B2 ScZn (#221) was studied in DFT (PBEsol), where its theoretical band gap equals 0.00 eV.
Pb2ThGe2O8 (R-3m) was studied in hybrid DFT (HSE06), where its theoretical band gap equals 4.43 eV.
Within r2SCAN+U, Sr3CoO4Cl (P4mm) is found to have a theoretical band gap of 1.61 eV.
Within DFT (PBE), CuFeF5 (#15) is found to have a theoretical band gap of 1.06 eV.